Compound  Symmetry  System  Method  Remark  Result
2H-chromium diselenide  -  calculated at 300 K  r2SCAN+rVV10  -  50% thermal conductivity accumulation frequency 65 cm-1; 90% thermal conductivity accumulation frequency 114 cm-1
Ag6Te2Se  C2/m  holes  r2SCAN + spin-orbit coupling  The undoped crystal's own electrons and holes change the coefficient by 10 μV/K or more up to 10¹⁹ per cm³ at 300 K, up to 10²⁰ at 600 K and up to 10²⁰ at 900 K, and the second set's often at heavier doping and lower temperature too. Those values, of which some even have their sign reversed, hang on the gap, and on giving electrons and holes the same relaxation time. r2SCAN usually makes a gap too narrow. HSE06 gives these bands a gap of 0.07 eV  absolute Seebeck coefficient S(T = 300 K) at doping level N = 1e+18 cm⁻³ -13 uV/K; absolute Seebeck coefficient S(T = 300 K) at doping level N = 1e+19 cm⁻³ 205 uV/K; absolute Seebeck coefficient S(T = 300 K) at doping level N = 1e+20 cm⁻³ 110 uV/K; absolute Seebeck coefficient S(T = 300 K) at doping level N = 1e+21 cm⁻³ 36 uV/K